Lu₄S₄TeSe (C2/m, No. 12) by DFT (r2SCAN) → volume of the conventional unit cell 538.3 Å³, number of formula units Z 2
Ba₇Bi₂AsO₂ (I4/mmm, No. 139) by r²SCAN+rVV10 → unit cell volume (Z = 2) 806.6 Å³
Bi6Ti3MoO18 (P1) by DFT (r2SCAN) → unit cell volume (Z = 1) 367.9 Å³
TlSr₂NbO₆ (P2₁/c, No. 14) by DFT (r2SCAN) → cell volume (20 atoms) 279.8 Å³
HgCdSTe (R3m) by DFT (r2SCAN) → volume of the unit cell (hexagonal axes) 364.2 Å³, number of atoms in the cell 12
Ag₂CdSiS₄ (I4̄2m, No. 121) by HSEsol → volume of the unit cell (16 atoms) 346.1 Å³, volume per atom 21.63 Å³
ScTiSb (I4/mmm, No. 139) by r²SCAN+rVV10 → cell volume (12 atoms) 250.1 Å³
TiNbS (P4/nmm, No. 129) by rev-vdW-DF2 → unit-cell volume 98.34 Å³, number of atoms in the cell 6
CoMnS3 (P21/m) by DFT (r2SCAN) (remark: doubtful) → volume of the unit cell (Z = 2) 163.4 Å³
SrSnO₃ (P4/mbm, No. 127) by DFT (PBE) → unit cell volume 140.6 Å³, number of formula units Z 2, volume per atom 14.06 Å³
Mg2SiO4 (I-42d) by SevenNet-l3i5 (machine-learned potential) → conventional cell volume (28 atoms) 325.1 Å³, volume per atom 11.61 Å³
ordered Ge₀.₅Si₀.₅O₂ (C2, No. 5) by DFT (PBE) → unit-cell volume (24 atoms) 391.0 Å³
Cs2S (R-3m) by r²SCAN+rVV10 → cell volume V (hexagonal axes) 507.2 Å³, number of atoms in the cell 9
Sc2AlInO6 (Cm) by DFT (PBE) → cell volume 238.7 Å³, number of formula units Z 2
marcasite-type FeSe₂ (Pnnm, No. 58) by r²SCANh → cell volume 98.76 Å³, number of atoms in the cell 6
WTi₃Si₃Ge (Pm, No. 6) by DFT (PBEsol) → volume of the unit cell (Z = 1) 118.2 Å³